{"formula": "Ca2Ag5Zn", "sg": "Cmcm", "xc": "DFT (r2SCAN)", "σ_abs/V for a small spherical nanoparticle in water at λ = 400–700 nm [μm²/μm³]": 30, "σ_abs/V for a small spherical nanoparticle in water at λ = 700–1350 nm [μm²/μm³]": 3.0}